Computed values

When BiAsO4 (phase not stated) is measured, the formation enthalpy is -795.21 kJ/mol (298.15 K). When BiAsO4 (bismuth orthoarsenate) (Pbcn, no. 60) is calculated with SevenNet-0 (machine-learned potential), the formation energy is -1.33 eV per atom.
We ran r²SCAN+rVV10 on the (401) surface of Sb2TeS2 (C2/m) and found that its surface energy is 0.20 J/m².
We ran r²SCAN+rVV10 with HSE06 band edges on a bilayer with In2Se3-tet on top of SnSe2 (remark: unreliable, as it has next to no gap) and found that its electron barrier from the lower sheet into the upper is 1.008 eV.
We ran r²SCAN+rVV10 on cubic ScSe (100)/tetragonal ZrO2 (001) and found that its shortest distance across is 1.99 Å and its interface dipole is -1.13 eV.
When InGaB3P5 (Cm) (on the lattice of InGaB3As5) is calculated with PBEsol, the computed smallest direct gap is 0.566 eV.
We ran r2SCAN on Y2MnRh4Ge3 (P-4m2) and found that its largest spin moment within a sphere is 3.66 μB.
When Nb3MgSe6 (P6_322, no. 182) is calculated with r2SCAN, the colour CIELAB (L*) is 68, the colour CIELAB (a*) is 0.00, the colour CIELAB (b*) is -5 and the colour CIELAB (C*) is 5.
We ran r²SCAN+U on BaMnNpO5 (C2/c) and found that its electron mass (at 3° from c) is 1.1 m_e, its electron mass (along b) is 4.0 m_e and its electron mass (at 3° from the normal to the bc plane) is 6.1 m_e.